First-principles data

Task: estimate the r²SCAN result for Zn2Cu2Ca3Si4 (No. 71).
Answer: Ca 3d PDOS at E_F (states/eV/Ca atom) 0.37, Cu 3d PDOS at E_F (states/eV/Cu atom) 0.15, Zn 3d PDOS at E_F (states/eV/Zn atom) 0.012 and Si 3p PDOS at E_F (states/eV/Si atom) 0.43